DFT results

Task: estimate the PET-OMat-S (machine-learned potential) result for Li₈TeSe₃O₁₆ (P2).
Answer: average volume per atom 10.4 Å^3/atom

Task: estimate the r2SCAN+rVV10 result for CsEuI₃ (P4/mbm).
Answer: energy separation to the next valence band of the same spin 0.00 eV

Q: What does r2SCAN + spin-orbit coupling give for CrW₃O₁₂ (P1)?
A: The Seebeck coefficient along the most conductive principal axis at 900 K without doping is 765 μV/K, the 900 K undoped thermopower along the axis of second-highest σ is 296 μV/K and the zero-doping Seebeck coefficient at 900 K in the third most conductive principal direction is 361 μV/K.

Task: estimate the r2SCAN meta-GGA result for Fe₂RhAu (I4/mmm).
Answer: ρλ product along the least favorable axis 12.0 ×10⁻¹⁶ Ω m² and spin polarisation of the current 51 %

Task: estimate the r2SCAN meta-GGA result for Ag₂Cu₄Pt (Imm2) (+3.6% uniaxial strain along [100], other dimensions held).
Answer: electronic density of states near the Fermi level (within about 0.2 eV) 0.294 states/eV per atom, energy difference ΔE with respect to the unstrained lattice 10.42 meV/atom and stress along the uniaxial loading direction (positive for tension) 6.734 GPa

Task: estimate the r2SCAN + spin-orbit coupling result for ScHfCo₄ (F-43m).
Answer: orbital moment μL of Sc for spins parallel to the a axis -0.014 Bohr magnetons, orbital moment μL of Hf for spins parallel to the a axis -0.022 Bohr magnetons and orbital moment μL of Co for spins parallel to the a axis 0.075 Bohr magnetons

Task: estimate the r2SCAN+rVV10 result for AsTe₃ (Cmmm).
Answer: ε2^inter(3 eV) 1.5 and ε2^inter(5 eV) 0.70

Task: estimate the r2SCAN+rVV10 result for Pnma NiSi(001) on Cmc21 Si2N2O(110) (remark: this method failed a lab check: work of separation).
Answer: ideal work of separation (W_sep) 2.28 J m-2

Task: estimate the r2SCAN+rVV10 with HSE06 band edges result for P2/c InNbO₄(110) on R-3c InF₃(10-14).
Answer: valence band offset (film relative to the substrate) 1.42 eV and conduction band offset (film relative to the substrate) -0.15 eV

Q: What does r2SCAN meta-GGA give for Sr₂Pt₃Ge (R-3m)?
A: The enthalpy of formation is -0.87 eV per atom.

Task: estimate the r2SCAN+U result for inverse spinel copper ferrite (Imma).
Answer: modulus of elasticity in shear 65.9 GPa, elastic modulus 176 GPa, lateral contraction ratio ν 0.34, ρ_calc 5.36 g/cm³, bulk modulus (K) 178 GPa and universal anisotropy 0.42
In experiments on CuFe2O4 (phase not stated), the Young's modulus is 150 GPa (298 K, approximate). In experiments on CuFe2O4 (spinel), the density is 5.42 g/cm³ (293 K).

Q: What does r2SCAN+U give for SrCr(PO₄)₂ (P-1)?
A: The distance to the convex hull is 113 meV/atom and the ρ_calc is 3.61 g/cm³.

Task: estimate the DFT (PBEsol) result for a neutral Si vacancy (VSi) in Co₄ZnSi₃ (R3) (32-atom cell) (remark: doubtful).
Answer: total magnetic moment per cell 1.114 Bohr magnetons

Q: What does r2SCAN meta-GGA give for PuRh₃C (Pm-3m)?
A: The ⟨q_Bader⟩(Pu) is 1.40 e, the ⟨q_Bader⟩(Rh) is -0.20 e and the ⟨q_Bader⟩(C) is -0.80 e.

Task: estimate the DD-PBE0 result for Ag₃TlZrS₄ (P-43m) (+1% biaxial strain in the (001) plane).
Answer: calculated energy band gap 3.05 eV

Task: estimate the r2SCAN meta-GGA result for BaIn₂Sn₃ (C2/m).
Answer: CIELAB lightness 87, a* value 0.00, CIELAB b* (+ yellow, − blue) 2 and chroma C* 2

Task: estimate the r2SCAN meta-GGA result for Pd₄AgAu₃ (P2/m).
Answer: number of electrons in occupied 4d states per Pd atom 9.4, barycentre of the filled part of the Pd 4d band referenced to the Fermi energy -2.10 eV, number of electrons in occupied 4d states per Ag atom 9.9, barycentre of the filled part of the Ag 4d band referenced to the Fermi energy -4.30 eV, number of electrons in occupied 5d states per Au atom 9.7 and barycentre of the filled part of the Au 5d band referenced to the Fermi energy -4.03 eV

Task: estimate the r2SCAN meta-GGA result for Sr₈Be₂GeSi₅O₁₆(BO₃)₄ (P2).
Answer: magnetic moment per atom 0.00 μB/atom

Task: estimate the HSE06 hybrid DFT result for K substituting for Sr in SrAuP (P213) (1 in 8) (remark: doubtful: it includes the strain energy of another functional's geometry).
Answer: ΔE_sub 2.01 eV

Q: What does r2SCAN meta-GGA give for Hf₈C₄N (R-3m)?
A: The C11 is 359 GPa, the C12 is 85.2 GPa, the C13 is 79.9 GPa, the C33 is 309 GPa, the C44 is 52.4 GPa and the C14 is -26.7 GPa.

Q: What does Boltzmann equation in r2SCAN give for Ga₂GeO₅ (P-1) (temperature: 300)?
A: The Tr(κL)/3 (r2SCAN, T = 300 K) is 9.69 W m-1 K-1, the smallest principal value of the lattice thermal conductivity tensor at 300 K from the Boltzmann transport equation with r²SCAN is 8.13 W m-1 K-1, the r2SCAN Boltzmann-transport lattice thermal conductivity anisotropy (highest/lowest direction) at 300 K is 1.41, the r2SCAN Boltzmann-equation mean phonon linewidth relative to frequency at 300 K is 1.70 % and the Wigner coherence term as a fraction of the total lattice thermal conductivity at 300 K (r2SCAN, Boltzmann transport) is 6.00 %.

Task: estimate the r2SCAN, harmonic result for ZrTa₂B₄ (Immm).
Answer: lowest Γ-point optical phonon frequency (r2SCAN, negative if imaginary) 147 1/cm, highest zone-centre mode frequency from r²SCAN, neglecting LO–TO splitting 682 1/cm, lowest r2SCAN phonon frequency at zone-boundary points q = G/2 (negative if imaginary) 93 1/cm, r²SCAN minimum phonon frequency (negative if imaginary, otherwise set to 0) 0 1/cm, highest r2SCAN phonon frequency 713 1/cm and phonon DOS centroid (r2SCAN) 422 1/cm

Task: estimate the r2SCAN meta-GGA result for Pd₄Pt₄Cu (I4/mmm).
Answer: ρλ product along the least favorable axis 7.14 ×10⁻¹⁶ Ω m²

Task: estimate the r2SCAN with HSE06 band edges result for Si(111) with a ZrSi overlayer (remark: this method failed a lab check: a barrier's change on adding atoms).
Answer: electron barrier height 0.264 eV and hole barrier height 0.855 eV

Q: What does r2SCAN meta-GGA give for AgSO₄·H₂O (P-1)?
A: The C45 is 3.5 GPa, the C46 is -3.1 GPa and the C56 is 6.9 GPa.

Q: What does r2SCAN shifted to the HSE06 gap give for K₃Zn₂SnF₉ (P-3m1)?
A: The energy at which direct absorption first reaches 1 per micrometre is 4.73 eV, the calculated blueshift of the absorption onset from the bandgap is 0.23 eV, the energy at which direct absorption first reaches 10 per micrometre is 4.73 eV, the direct-transition absorption coefficient α(589 nm) is 0.00 per μm and the theoretical maximum power conversion efficiency of a 0.5 μm thick solar cell from direct absorption is 0.0 %.

Q: What does r2SCAN meta-GGA give for Pd2Cu3Ga8 (Cmmm)?
A: The nearest-neighbour Pd–Ga distance is 2.48 angstrom and the nearest-neighbour Cu–Ga distance is 2.57 angstrom.

Q: What does r2SCAN meta-GGA give for ScGa (Cmmm)?
A: The bulk modulus B0 is 85 GPa.

Q: What does HSE06 hybrid DFT give for K₂AlH₄F (P4/mmm)?
A: The calculated energy band gap is 3.09 eV.

Task: estimate the r2SCAN meta-GGA result for La₃FeAl₂O₉ (Cmmm).
Answer: magnetic moment per atom 0.33 μB/atom

Task: estimate the r2SCAN+rVV10 result for R-3m NaYS₂(10-14)/Cmc2₁ SrBi₂Ta₂O₉(100).
Answer: shortest nearest-neighbor distance across the interface 2.20 angstrom and interface dipole potential -1.55 eV

Q: What does r2SCAN with HSE06 band edges give for N on O's site in Ag4SiO4 (P42/n) (in equilibrium with the phases into which the crystal would decompose) (remark: further charges may be stable)?
A: The ΔHf (EF = E_VBM + Eg/2) is 4.50 eV.